Simulation summary

Within MS2, bismuth antimonide (P2/m) is found to have a volume of the conventional unit cell of 384.8 Å³ and a number of atoms in the cell of 12.
intermetallic NiPtPdAu (Cm) was studied in EAM (force field), where its volume of the conventional unit cell equals 230.7 Å³ and its number of formula units Z equals 4.
Within vdW-DF-cx, orthorhombic bismuth trisulfide is found to have a volume of the conventional unit cell (20 atoms) of 486.8 Å³.
NaTl-type LiCd (Fd-3m) was studied in DFT (PBE), where its volume of the conventional unit cell equals 303.8 Å³ and its number of formula units Z equals 8.
Within r2SCAN meta-GGA, Mg₂P₃SbSn₂ (C2) is found to have a volume of the conventional unit cell of 434.1 Å³, a number of atoms in the cell of 16 and a volume per atom of 27.13 Å³.
Within r2SCAN+D4, GeClF (P21/c) is found to have a volume of the conventional unit cell of 268.9 Å³ and a number of formula units Z of 4.
copper fluoride (Cu₂F₃) (R-3c) was studied in DFT (PBEsol), where its volume of the conventional unit cell (hexagonal axes) equals 344.3 Å³ and its number of atoms in the cell equals 30.
BBa₂S₆ (P2₁/c) was studied in r2SCAN+rVV10, where its volume of the conventional unit cell (72 atoms) equals 1808 Å³.
lithium nickel dioxide (P4/mmm) was studied in PET-OMat-S (machine-learned potential), where its volume of the conventional unit cell (4 atoms) equals 33.98 Å³.
Within SevenNet-l3i5 (machine-learned potential), Sc2BiSbO8 (Cmmm) is found to have a volume of the conventional unit cell (Z = 2) of 306.3 Å³.
indium aluminum antimonide (In₃AlSb₄) (P-43m) was studied in r2SCAN+rVV10, where its volume of the conventional unit cell equals 260.4 Å³ and its number of formula units Z equals 1.
WTe2 (R3m) was studied in DFT-LDA, where its volume of the conventional unit cell (hexagonal axes, 9 atoms) equals 218.9 Å³.
Within WC, sodium bismuth zirconium oxide (NaBiZr₂O₆) (P4/mmm) is found to have a volume of the conventional unit cell of 138.6 Å³, a number of formula units Z of 1 and a volume per atom of 13.86 Å³.
Within DFT-LDA, Mo2VC2 (R-3m) is found to have a volume of the conventional unit cell (hexagonal axes, 15 atoms) of 160.2 Å³.
Cs2SrSn2Se2S2 (C2/m) was studied in DFT-LDA, where its volume of the conventional unit cell equals 556.1 Å³ and its number of atoms in the cell equals 18.
Within DFT (PBEsol), bismuth orthotantalate (I4₁/amd) is found to have a volume of the conventional unit cell (Z = 4) of 375.6 Å³ and a volume per atom of 15.65 Å³.